When monoclinic TaW₂CN₂ (space group Cm) is calculated with r2SCAN, the unit cell volume is 125.3 Å³ and the number of formula units Z is 2.

We ran r2SCAN+U on triclinic cesium iron titanium fluoride CsFe₃Ti₃F₂₂ (space group P1) and found that its unit cell volume (29 atoms) is 592.2 Å³ and its volume per atom is 20.42 Å³.

When rhombohedral intermetallic Ta₃W₅ (space group R32) is calculated with PBEsol, the unit cell volume (hexagonal axes) is 399.5 Å³ and the number of formula units Z is 3.

When orthorhombic Sr₂LiAgIn₄Sn₂ (space group Amm2) is calculated with PET-OMat-S (machine-learned potential), the unit cell volume (20 atoms) is 550.6 Å³ and the volume per atom is 27.53 Å³.